We ran HSE06 on As3 Ga4 Sb1 (P-4m2, #115) and found that its theoretical band gap is 0.99 eV. Experiment gives GaAs0.75Sb0.25 (alloy, F-43m) a band gap of 1.08 eV (film, 300 K, photoemission).
When Ir1 Sc2 Si2 (C2/m, #12) is calculated with r²SCAN, the states at the Fermi level per eV per atom of its element (Sc 3d) is 0.79, the states at the Fermi level per eV per atom of its element (Ir 5d) is 0.41 and the states at the Fermi level per eV per atom of its element (Si 3p) is 0.18.
We ran r²SCAN on scheelite-type AgTcO4 (I41/a, #88) and found that its vibrational free energy (50 K) is 63 meV/atom, its vibrational free energy (100 K) is 60 meV/atom, its vibrational free energy (200 K) is 44 meV/atom, its vibrational free energy (298 K) is 20 meV/atom, its vibrational free energy (600 K) is -89 meV/atom and its vibrational free energy (1000 K) is -288 meV/atom.
We ran r²SCAN on In2 O6 Sn1 Zn1 (R3, #146) and found that its magnetic moment is 0.00 μB per atom.
When Cd1 In1 Y1 (P63mc, #186) is calculated with r²SCAN, the states at the Fermi level per eV per atom of its element (Y 4d) is 0.29, the states at the Fermi level per eV per atom of its element (Cd 4d) is 0.007, the states at the Fermi level per eV per atom of its element (In 5s) is 0.003 and the states at the Fermi level per eV per atom of its element (In 5p) is 0.10.
We ran r²SCAN on O7 Sc2 Ti2 (Fd-3m, #227) and found that its density is 4.20 g/cm³ and its cohesive energy is 6.88 eV/atom.
When O2 Te1 Y2 (I4/mmm, #139) is calculated with r²SCAN shifted to the HSE06 gap, the refractive index at 589 nm (across c) is 2.79 and the refractive index at 589 nm (along c) is 2.44.
We ran the study of a defect (r²SCAN, against HSE06's band edges) on Sb on S's site in Mg3CdS4 (P-43m) and found that its defect's formation energy in mid-gap, under the growth that favours it is 2.58 eV.